Simulation summary

Calculations on the 121Sb Mössbauer spectrum of Ba₆Au₅Sb (space group Immm) with r2SCAN meta-GGA yield a δ(Sb) relative to InSb of 0.73 mm/s, a Sb quadrupole coupling constant of 0.58 mm/s, a zz component of the Sb electric-field-gradient tensor in its principal axis system of -1.32 ×10²¹ V/m² and an asymmetry parameter η of the Sb EFG tensor of 0.08.

With r2SCAN meta-GGA, we obtain for the 121Sb Mössbauer spectrum of ThRu₄Sb₁₂ (space group Im-3) a δ(Sb) relative to InSb of -0.19 mm/s, a Sb quadrupole coupling constant of 8.72 mm/s, a zz component of the Sb electric-field-gradient tensor in its principal axis system of -19.9 ×10²¹ V/m² and an asymmetry parameter η of the Sb EFG tensor of 0.32.

Calculations on the 121Sb Mössbauer spectrum of NiIrSbO₆ (space group P4₂nm) with r2SCAN meta-GGA yield a δ(Sb) relative to InSb of 6.72 mm/s, a Sb quadrupole coupling constant of -3.34 mm/s, a zz component of the Sb electric-field-gradient tensor in its principal axis system of 7.61 ×10²¹ V/m² and an asymmetry parameter η of the Sb EFG tensor of 0.29.

Calculations on the 121Sb Mössbauer spectrum of Sr₅Ni₂Sb (space group I4/mcm) with r2SCAN meta-GGA yield a δ(Sb) relative to InSb of 1.13 mm/s, a Sb quadrupole coupling constant of -1.91 mm/s and an asymmetry parameter η of the Sb EFG tensor of 0.00.

Calculations on the 121Sb Mössbauer spectrum of Au2Sb (space group C2/m) with r2SCAN meta-GGA yield a δ(Sb) relative to InSb of -2.29 mm/s, a Sb quadrupole coupling constant of 1.93 mm/s, a zz component of the Sb electric-field-gradient tensor in its principal axis system of -4.40 ×10²¹ V/m² and an asymmetry parameter η of the Sb EFG tensor of 0.13.

Calculations on the 121Sb Mössbauer spectrum of BaSrSb (space group P4/nmm) with r²SCAN+rVV10 yield a δ(Sb) relative to InSb of 1.21 mm/s, a Sb quadrupole coupling constant of -1.14 mm/s, a zz component of the Sb electric-field-gradient tensor in its principal axis system of 2.60 ×10²¹ V/m² and an asymmetry parameter η of the Sb EFG tensor of 0.00.

Calculations on the 121Sb Mössbauer spectrum of LaPtSb (space group P63mc) with r²SCAN+rVV10 yield a δ(Sb) relative to InSb of 1.97 mm/s, a Sb quadrupole coupling constant of 4.97 mm/s, a zz component of the Sb electric-field-gradient tensor in its principal axis system of -11.3 ×10²¹ V/m² and an asymmetry parameter η of the Sb EFG tensor of 0.00.

Calculations on the 121Sb Mössbauer spectrum of Sc₅SbTe₅ (space group C2/m) with r²SCAN+rVV10 yield a δ(Sb) relative to InSb of 1.57 mm/s, a Sb quadrupole coupling constant of -1.34 mm/s, a zz component of the Sb electric-field-gradient tensor in its principal axis system of 3.05 ×10²¹ V/m² and an asymmetry parameter η of the Sb EFG tensor of 0.10.

With r2SCAN meta-GGA, we obtain for the 121Sb Mössbauer spectrum of Sr2Au7Sb (space group P-4m2) a δ(Sb) relative to InSb of -1.23 mm/s, a Sb quadrupole coupling constant of 6.64 mm/s, a zz component of the Sb electric-field-gradient tensor in its principal axis system of -15.1 ×10²¹ V/m² and an asymmetry parameter η of the Sb EFG tensor of 0.00.

Calculations on the 121Sb Mössbauer spectrum of Sc₅Co₂Sb (space group I4/mcm) with r2SCAN meta-GGA yield a δ(Sb) relative to InSb of 1.67 mm/s, a Sb quadrupole coupling constant of -3.48 mm/s, a zz component of the Sb electric-field-gradient tensor in its principal axis system of 7.93 ×10²¹ V/m² and an asymmetry parameter η of the Sb EFG tensor of 0.00.

Calculations on the 121Sb Mössbauer spectrum of Sb(SO₄)(OH)·H₂O (space group P2₁/c) with r²SCAN+rVV10 yield a δ(Sb) relative to InSb of -8.00 mm/s, a Sb quadrupole coupling constant of 13.27 mm/s, a zz component of the Sb electric-field-gradient tensor in its principal axis system of -30.3 ×10²¹ V/m² and an asymmetry parameter η of the Sb EFG tensor of 0.10.

Calculations on the 121Sb Mössbauer spectrum of Mg3Sb (space group I4/mmm) with r2SCAN meta-GGA yield a δ(Sb) relative to InSb of -0.14 mm/s, a Sb quadrupole coupling constant of -1.28 mm/s, a zz component of the Sb electric-field-gradient tensor in its principal axis system of 2.93 ×10²¹ V/m² and an asymmetry parameter η of the Sb EFG tensor of 0.00.